| formula | space group | method | result |
|---|---|---|---|
| InScMo2O8 | P-3m1 | PET-MAD-S 1.6 (machine-learned potential) | cell volume (12 atoms) 214.9 Å³ |
| TiNbCo2Al10 | I4/mmm | r2SCAN | cell volume V 422.5 Å³; number of formula units Z 2 |
| M'-fergusonite holmium tantalate | - | r2SCAN | conventional cell volume (Z = 2) 144.8 Å³ |
| ScAlN2 | P-4m2 | PBEsol | unit-cell volume 49.08 Å³; number of formula units Z 1 |
| ZnTeO4 | P2/c | r2SCAN | unit cell volume (Z = 2) 133.8 Å³; volume per atom 11.15 Å³ |
| TiRhGe | P6_3/mmc | r2SCAN+D3(BJ) | unit cell volume 86.27 Å³; number of atoms in the cell 6 |
| indium phosphide (InP) | P6_3/mmc | GFN1-xTB (tight binding) | cell volume V (4 atoms) 82.29 Å³ |
| TiS2Br2 | C2/m | r2SCAN+D3(BJ) | volume of the conventional unit cell (20 atoms) 478.2 Å³ |